Computed values

Within r²SCAN, CaRhH7 [#44] is found to have an E_f of -0.3 eV atom⁻¹.

Within r²SCAN+rVV10, Nb2Sn5 [#12] is found to have an E_f of -0.1 eV atom⁻¹.

Within r²SCAN+U, Zn3Ni4O8 [#166] is found to have an E_f of -1.3 eV atom⁻¹.

Ti4Ta2Ni7 [#166] was studied in r²SCAN, where its E_f equals -0.3 eV atom⁻¹.